First-principles data

compound & space group & theory & result \\
\hline
Tm$_{2}$In & P6$_{3}$/mmc, no. 194 & r2SCAN meta-GGA & electrons per atom (filled shells, Tm 5d) 2.0; band centre from the Fermi level (filled shells, Tm 5d) -1.68 eV; electrons per atom (filled shells, In 5s) 1.1; band centre from the Fermi level (filled shells, In 5s) -5.96 eV; electrons per atom (filled shells, In 5p) 2.6; band centre from the Fermi level (filled shells, In 5p) -1.97 eV \\
Rb$_{3}$Ce$_{2}$AcSe$_{6}$ & C2/m, no. 12 & r2SCAN+rVV10 & energy above hull 3 meV/atom; cohesive energy 4.64 eV/atom; density 5.05 g/cm³; formation energy with spin-orbit coupling -2.036 eV/atom \\